Computed values

compound  symmetry  theory  remark  result
BiLiK2  Cmcm  optPBE-vdW  -  unit cell volume (Z = 4) 600.6 Å³
Ti2MgBaO6  Amm2  DFT-PBE  -  unit cell volume 260.5 Å³; number of atoms in the cell 20
CdMgPt4La4  C2/m  DFT-PBEsol  -  unit cell volume 462.5 Å³; number of formula units Z 2
Hg5Os3Re2Ti6  P4/mmm  r2SCAN+rVV10  -  unit cell volume 278.1 Å³; number of atoms in the cell 16; volume per atom 17.38 Å³
rocksalt LaSe  Fm-3m  DFT-PBE  -  unit cell volume (8 atoms) 229.5 Å³
OsPb2LiO6  P2_1/c  DFT (r2SCAN)  -  unit cell volume (20 atoms) 251.2 Å³
PdZn2Br6  C2/m  optB86b-vdW  -  unit cell volume 536.8 Å³; number of atoms in the cell 18
AlB2-type TiB2  P6/mmm  rev-vdW-DF2  -  unit cell volume (Z = 1) 25.49 Å³
Al2MoNaF6  Fm-3m  DFT-PBEsol  -  unit cell volume (40 atoms) 604.5 Å³; volume per atom 15.11 Å³
Al2AgLa  Cmcm  DFT (r2SCAN)  -  unit cell volume (16 atoms) 369.4 Å³
VCrO3  R3c  PET-OMat-S (machine-learned potential)  -  unit cell volume (hexagonal axes) 316.1 Å³; number of atoms in the cell 30
NiCu7O4  R-3m  DFT (r2SCAN)  -  unit cell volume (hexagonal axes) 450.7 Å³; number of formula units Z 3
Pb5Sn3  R3m  SevenNet-l3i5 (machine-learned potential)  -  unit cell volume (hexagonal axes) 1013 Å³; number of atoms in the cell 24; volume per atom 42.23 Å³
γ-TiCu  P4/nmm  DFT-PBEsol  -  unit cell volume (Z = 2) 55.28 Å³
ZnAlAg2Pd4  P4/mmm  DFT (r2SCAN)  -  unit cell volume 120.0 Å³; number of formula units Z 1; volume per atom 15.00 Å³
ZnMg5S2Te4  P3m1  PET-OMAD-S (machine-learned potential)  -  unit cell volume (Z = 1) 343.1 Å³
UPa3Rb4O12  Im-3m  DFT (r2SCAN)  -  unit cell volume 667.2 Å³; number of atoms in the cell 40; volume per atom 16.68 Å³
chalcopyrite-type CuPN2  -  PET-OMAD-S (machine-learned potential)  -  unit cell volume 151.2 Å³; number of atoms in the cell 16
Nb2CN  C2/m  DFT (r2SCAN)  -  unit cell volume 176.3 Å³; number of atoms in the cell 16
Ga3RbF8  P-1  r2SCAN+rVV10  -  unit cell volume 200.5 Å³; number of atoms in the cell 12
RbCs3Cl2Br2  I4/mmm  PBE+D3  -  unit cell volume (16 atoms) 753.3 Å³
thortveitite-type V2Zn2O7  -  DFT (r2SCAN)  -  unit cell volume 266.4 Å³; number of atoms in the cell 22
Sn2BeMgP4  I-4  DFT (r2SCAN)  -  unit cell volume 357.3 Å³; number of formula units Z 2
MgCO3·3H2O nesquehonite  -  r2SCAN+rVV10  -  unit cell volume (56 atoms) 477.7 Å³
zincblende AlSb  -  hybrid DFT (HSE06)  -  unit cell volume 235.3 Å³; number of formula units Z 4
Al7As3Bi4  R3m  DFT (r2SCAN)  -  unit cell volume (hexagonal axes, 42 atoms) 1172 Å³; volume per atom 27.91 Å³
AlZr2Sb2  Immm  r2SCAN+rVV10  -  unit cell volume 221.7 Å³; number of atoms in the cell 10
V2PbCaO6  Amm2  PBE+U  -  unit cell volume 268.4 Å³; number of formula units Z 2; volume per atom 13.42 Å³
BeHg3Te4  I-42m  r2SCAN+rVV10  -  unit cell volume 496.6 Å³; number of formula units Z 2
Sn2Pb3Se5  C2/m  SCAN  -  unit cell volume 566.2 Å³; number of formula units Z 2; volume per atom 28.31 Å³
Al2V2FeMn3  Fmmm  DFT-PBEsol  doubtful  unit cell volume 373.5 Å³; number of atoms in the cell 32
Rb8ThO6  R-3  r2SCAN+rVV10  -  unit cell volume (hexagonal axes, 45 atoms) 988.6 Å³; volume per atom 21.97 Å³